Simulation summary

DFT-LDA predicts that MgCdPb2P4 in I-4 has a unit cell volume of 406.1 Å³ and a number of formula units Z of 2. HISS gives TaMo6 in Fmmm a unit cell volume (28 atoms) of 438.8 Å³. r²SCAN gives BiLiS2 in I4_1/amd a unit cell volume of 345.9 Å³ and a number of formula units Z of 4. rVV10 predicts that ZrWPtS6 in P3m1 has a unit cell volume (Z = 1) of 183.3 Å³. GGA-PBEsol predicts that GaNb2TiC3 in R3m has a cell volume (hexagonal axes, 21 atoms) of 250.4 Å³. HSE gives TaMoSiC3 in Cm a volume of the unit cell (Z = 2) of 147.1 Å³. HSE gives PbAgCsF6 in P312 a conventional cell volume (9 atoms) of 208.7 Å³ and a volume per atom of 23.19 Å³. GFN1-xTB (tight binding) gives GeSi4 in C2/m a conventional cell volume of 448.1 Å³ and a number of atoms in the cell of 20.